Calculated properties

With r2SCAN+rVV10, we obtain for ReAu$_2$Cl$_6$ in #148 (remark: not the ground state) a net moment of 3.00 μB/formula unit. With r2SCAN, we obtain for Fe$_{31}$IrPd$_{32}$ in #139 a total spin moment of 110.18 μB per formula unit. With r2SCAN, we obtain for Sr$_2$LuCr$_3$O$_8$ in #123 a net magnetic moment of 0.00 μB/formula unit. Calculations on Fe$_5$Ni$_6$Cu in #65 with r2SCAN yield a net moment of 18.86 μB/formula unit.